First-principles data

* CaSeO4 (space group #88): r²SCAN, quasi-harmonic to first order, at constant pressure, with the electrons' part, if any r2SCAN-calculated heat capacity Cp at room temperature 111.6 J/(mol K)
* Sr5Mg4In4 (space group I4/m): DFT-r2SCAN energy above the convex hull 37 meV/atom, E_coh 2.32 eV per atom, total density of states (TDOS) at EF 0.67 per eV per atom, bare electronic specific heat coefficient γ 20.5 mJ/(mol K²), mass per unit volume 3.94 g/cm³
* Nowotny–Juza LiMgAs: DFT-PBEsol lowest ω_opt(Γ) (< 0 if imaginary) 248.3 cm-1, mean linear expansion coefficient α at room temperature 15.46 ppm/K, Grüneisen γ(300 K) 1.193, constant-pressure heat capacity at room temperature 68.04 J/(mol K), entropy at 298.15 K 79.20 J/(mol K)
* SrAu2InGa (space group I-4m2): DFT-r2SCAN energy above the convex hull 46 meV/atom, E_coh 3.37 eV per atom, total density of states (TDOS) at EF 0.48 per eV per atom, bare electronic specific heat coefficient γ 5.60 mJ/(mol K²), mass per unit volume 9.48 g/cm³, ΔEf with SOC -0.612 eV per atom
* TiAs (space group #198): PBEsol+DMFT Sommerfeld constant 3.078 mJ/(mol K²)
* BaZnGaGe2 (space group I-4m2): DFT-r2SCAN energy above the convex hull 65 meV/atom, E_coh 3.22 eV per atom, total density of states (TDOS) at EF 0.20 per eV per atom, bare electronic specific heat coefficient γ 2.35 mJ/(mol K²), mass per unit volume 6.19 g/cm³
* ScCuGa (space group Pnma): DFT-r2SCAN energy above the convex hull 0.0 meV/atom, E_coh 4.15 eV per atom, total density of states (TDOS) at EF 0.42 per eV per atom, bare electronic specific heat coefficient γ 2.94 mJ/(mol K²), mass per unit volume 6.03 g/cm³
* Rb3Tl3Bi2 (space group Cmcm): r²SCAN, harmonic r2SCAN first phonon gap ω_top/ω_bottom (no gap = 1) 1.26, vibrational zero-point energy at the r²SCAN level 10.3 meV/atom, vibrational entropy S_vib at 298 K (r2SCAN) 492.8 J/(mol K)
* CaPdCuGa2 (space group I-4m2): PBEsol+DMFT Sommerfeld constant 5.085 mJ/(mol K²)
* PtTiTe3S (space group #156): PBEsol+DMFT Sommerfeld constant 14.532 mJ/(mol K²)
* NbWCo (space group #70): DFT-r2SCAN energy above the convex hull 107 meV/atom, E_coh 6.36 eV per atom, total density of states (TDOS) at EF 1.05 per eV per atom, bare electronic specific heat coefficient γ 7.44 mJ/(mol K²), mass per unit volume 12.7 g/cm³, ΔEf with SOC 0.023 eV per atom
* Cu2HgSiSe2S2 (space group #42): DFT-r2SCAN phonon entropy at 50 K 48.0 J/(mol K), phonon entropy at 100 K 112.0 J/(mol K), phonon entropy at 200 K 212.8 J/(mol K), phonon entropy at 298 K 283.2 J/(mol K), phonon entropy at 600 K 416.0 J/(mol K), phonon entropy at 1000 K 516.0 J/(mol K)
* Sc3Cu2In3 (space group #189): DFT-r2SCAN energy above the convex hull 22 meV/atom, E_coh 3.82 eV per atom, total density of states (TDOS) at EF 0.51 per eV per atom, bare electronic specific heat coefficient γ 9.60 mJ/(mol K²), mass per unit volume 6.39 g/cm³
* ScNiSi (space group #62): DFT-r2SCAN energy above the convex hull 0.0 meV/atom, E_coh 5.36 eV per atom, total density of states (TDOS) at EF 0.43 per eV per atom, bare electronic specific heat coefficient γ 3.06 mJ/(mol K²), mass per unit volume 4.95 g/cm³
* Si31Ti19Zr50 metallic glass: DFT-r2SCAN (remark: a learned potential made the glass) phonon entropy Sph (T = 300 K) 3.63 k_B per atom, vibrational zero-point energy 37.3 meV/atom
* NaAgCl3 (space group #167): DFT-r2SCAN energy above the convex hull 28 meV/atom, E_coh 2.70 eV per atom, total density of states (TDOS) at EF 0.33 per eV per atom, bare electronic specific heat coefficient γ 3.85 mJ/(mol K²), mass per unit volume 3.33 g/cm³